{"compound": "FeN", "space_group": "F-43m", "method": "r²SCAN", "cell volume V (8 atoms) [Å³]": 87.60}
{"compound": "tetragonal Y4ZrN5 (yttrium zirconium nitride)", "space_group": "I4/mmm", "method": "r²SCAN", "cell volume V (20 atoms) [Å³]": 280.8}